Calculated properties

Formula	Symmetry	Functional	Result
cubic double perovskite Ba2MgWO6	-	PBEsol	cell volume V (Z = 4) 526.0 Å³
orthorhombic NaLi2Ba3SbBi2	Ima2	PBEsol	volume of the conventional unit cell (Z = 4) 1192 Å³; volume per atom 33.10 Å³
Y3PSbAs	C2/m	PBEsol	unit-cell volume 592.5 Å³; number of formula units Z 4; volume per atom 24.69 Å³
trigonal MgCd2ZnO4	P3m1	PET-OMat-S (machine-learned potential)	unit-cell volume 116.9 Å³; number of formula units Z 1
cubic Fe3Ni	Fm-3m	CHGNet 0.3.0 (machine-learned potential)	volume of the unit cell 185.1 Å³; number of atoms in the cell 16
cubic CeMgF6	Fm-3m	r2SCAN	unit cell volume 570.2 Å³; number of atoms in the cell 32
tetragonal Hf4V3MoGa4	I-42m	PET-OMat-S (machine-learned potential)	cell volume V (24 atoms) 410.4 Å³
trigonal In5SbSe2Te7	P3m1	r2SCAN+rVV10	volume of the conventional unit cell (15 atoms) 452.7 Å³; volume per atom 30.18 Å³
orthorhombic ordered LaSe0.5S1.5	Imm2	HSE06	conventional cell volume (12 atoms) 324.7 Å³
rhombohedral GeSiC2	R3m	LAK	volume of the conventional unit cell (hexagonal axes) 136.8 Å³; number of formula units Z 3
Ag12Al12TeSe12S11	P1	r2SCANh	cell volume V 1111 Å³; number of atoms in the cell 48
anti-ThCr2Si2-type Er2BiO2	-	HSEsol	cell volume 192.0 Å³; number of formula units Z 2
tetragonal ordered In0.8Ga0.2P	I-4	r2SCAN+SOC	unit cell volume (20 atoms) 490.6 Å³
Zn2Ga3AlO8	R-3m	MACE-MPA-0+D3(BJ) (machine-learned potential)	volume of the conventional unit cell (hexagonal axes) 434.9 Å³; number of atoms in the cell 42
orthorhombic MgGa2As2	Cmmm	LDA	cell volume (Z = 2) 195.4 Å³
cubic ZrOsSb	F-43m	r2SCAN	volume of the conventional unit cell 255.6 Å³; number of formula units Z 4; volume per atom 21.30 Å³